Simulation summary

Compound	Method	Remark	Result
rhombohedral BaSnF₆ (01-12) on monoclinic ScNbO₄ (110)	r2SCAN+rVV10	-	separation work 1.34 J/m2; shortest nearest-neighbor distance across the interface 2.00 Å; interfacial dipole shift -0.25 eV
orthorhombic Si₂N₂O (110) on rhombohedral GaF₃ (01-12)	r2SCAN+rVV10	-	separation work 1.86 J/m2; shortest nearest-neighbor distance across the interface 1.67 Å; interfacial dipole shift -2.25 eV
Zn (0001)/CrB-structured NbB (010)	r2SCAN+rVV10	-	ideal work of separation (W_sep) 3.18 J/m2; work of adhesion (limited to the metal's work of cohesion) 1.15 J/m2; equilibrium wetting angle θ_eq 0 degrees; interfacial distance 2.12 Å
cubic Laves phase PrPt₂ (100) on tetragonal Ba₂OTe (001)	r2SCAN+rVV10	this method failed a lab check: work of separation	separation work 0.87 J/m2
cubic Y₂O₃ (110) on antifluorite Na₂Te (110)	r2SCAN+rVV10	-	separation work 0.851 J/m2; shortest nearest-neighbor distance across the interface 2.35 Å; interfacial dipole shift -1.27 eV
P-3m1 Ag2F(01-11) on I-42d CuGaTe2(110)	r2SCAN+rVV10	this method failed a lab check: work of separation	separation work 0.964 J/m2
α-Al (100) on tetragonal CoGa₃ (100)	r2SCAN+rVV10	-	separation work 2.33 J/m2; shortest nearest-neighbor distance across the interface 2.47 Å; contact potential across the interface 0.127 eV
X₁-La₂SiO₅ (10-1) on cubic ZrO₂ (110)	r2SCAN+rVV10	-	separation work 1.49 J/m2; shortest nearest-neighbor distance across the interface 2.02 Å; interfacial dipole shift 0.310 eV
cubic GaN (111)A on hexagonal Al₅C₃N (0001)	r2SCAN+rVV10	-	separation work 2.70 J/m2; shortest nearest-neighbor distance across the interface 2.02 Å; interfacial dipole shift -0.0139 eV
monoclinic SrGeO₃ (11-1) on orthorhombic SrH₂ (100)	r2SCAN+rVV10	-	separation work 0.69 J/m2; shortest nearest-neighbor distance across the interface 2.41 Å; interfacial dipole shift -0.94 eV
hexagonal WS₂ (0001) on triclinic Ca₂V₂O₇ (001)	r2SCAN+rVV10	-	separation work 0.342 J/m2; shortest nearest-neighbor distance across the interface 2.80 Å; interfacial dipole shift -0.135 eV
cubic CoGa (110) on fcc Cu (110)	r2SCAN+rVV10	-	separation work 3.09 J/m2; shortest nearest-neighbor distance across the interface 2.36 Å; contact potential across the interface 0.444 eV
cubic Ge (100) on cubic Li₃Sb (100), fit 3	r2SCAN+rVV10	-	separation work 1.29 J/m2; shortest nearest-neighbor distance across the interface 2.59 Å; interfacial dipole shift 2.07 eV
cubic Mo₃Ga (100) on triclinic CaGe₂O₅ (100)	r2SCAN+rVV10	this method failed a lab check: work of separation	separation work 2.32 J/m2
Pm-3m FeCo(110) on Pm-3m NiAl(110)	r2SCAN+rVV10	-	separation work 4.69 J/m2; shortest nearest-neighbor distance across the interface 2.47 Å; contact potential across the interface 0.0993 eV
hexagonal NbN (10-10) on half-Heusler ZrCoBi (110)	r2SCAN+rVV10	this method failed a lab check: work of separation	separation work 2.23 J/m2
orthorhombic Ag₂BaSnSe₄ (001) on cubic Rb₂PbCl₆ (100)	r2SCAN+rVV10	-	separation work 0.344 J/m2; shortest nearest-neighbor distance across the interface 3.13 Å; interfacial dipole shift -0.0799 eV
hexagonal Ti (0001) on tetragonal BPO₄ (100)	r2SCAN+rVV10	this method failed a lab check: work of separation	separation work 1.67 J/m2
pyrochlore La₂Sn₂O₇ (100) on tetragonal BaWO₄ (001)	r2SCAN+rVV10	-	separation work 1.05 J/m2; shortest nearest-neighbor distance across the interface 2.21 Å; interfacial dipole shift -0.231 eV
fcc Pt (100) on α-Zn₂SiO₄ (21-31)	r2SCAN+rVV10	this method failed a lab check: work of separation	separation work 1.56 J/m2
tetragonal YPO₄ (100) on orthorhombic SrZnO₂ (001)	r2SCAN+rVV10	-	separation work 1.94 J/m2; shortest nearest-neighbor distance across the interface 2.33 Å; interfacial dipole shift 2.25 eV
monazite-type LaVO₄ (010) on cubic AlAs (110)	r2SCAN+rVV10	-	separation work 1.27 J/m2; shortest nearest-neighbor distance across the interface 1.84 Å; interfacial dipole shift -1.40 eV
bcc V (110) on orthorhombic SiS₂ (110)	r2SCAN+rVV10	this method failed a lab check: work of separation	separation work 2.25 J/m2
cubic ScPt₃ (110) on hexagonal LiO (11-20), fit 2	r2SCAN+rVV10	this method failed a lab check: work of separation	separation work 4.32 J/m2
Ir(001) on Ta-ended TaN(10−11) (tungsten carbide structure)	r2SCAN+rVV10	this method failed its lab check	ideal work of separation (W_sep) 6.12 J/m2; work of adhesion (limited to the metal's work of cohesion) 6.12 J/m2; equilibrium wetting angle θ_eq 44 degrees
Ag (001)/Si-ended A15-structured V₃Si (111)	r2SCAN+rVV10	-	ideal work of separation (W_sep) 2.48 J/m2; work of adhesion (limited to the metal's work of cohesion) 2.48 J/m2; equilibrium wetting angle θ_eq 23 degrees; interfacial distance 1.60 Å
hexagonal Ti₃Se₄ (10-10) on cubic CoSi (110)	r2SCAN+rVV10	-	separation work 1.57 J/m2; shortest nearest-neighbor distance across the interface 2.29 Å; contact potential across the interface -1.44 eV
Cu (111)/β-NaFeO2-structured LiGaO₂ (010)	r2SCAN+rVV10	this method failed a lab check: a work of adhesion's change between two substrates	ideal work of separation (W_sep) 1.30 J/m2; work of adhesion (limited to the metal's work of cohesion) 1.30 J/m2; equilibrium wetting angle θ_eq 107 degrees
CoAl(110) on Ta-ended TaN(0001) (tungsten carbide structure)	r2SCAN+rVV10	-	ideal work of separation (W_sep) 5.13 J/m2; work of adhesion (limited to the metal's work of cohesion) 5.13 J/m2; equilibrium wetting angle θ_eq 23 degrees; interfacial distance 2.26 Å
R-3m RbYS2(10-14) on Immm CsS(011)	r2SCAN+rVV10	-	separation work 0.312 J/m2; shortest nearest-neighbor distance across the interface 3.24 Å; interfacial dipole shift 0.913 eV
R-3m RbDyS2(10-14) on F-43m InP(110)	r2SCAN+rVV10	-	separation work 0.630 J/m2; shortest nearest-neighbor distance across the interface 2.62 Å; interfacial dipole shift -1.33 eV
P-31m CaSb2O6(11-20) on P42/mnm SnO2(100)	r2SCAN+rVV10	-	separation work 1.56 J/m2; shortest nearest-neighbor distance across the interface 1.95 Å; interfacial dipole shift -0.21 eV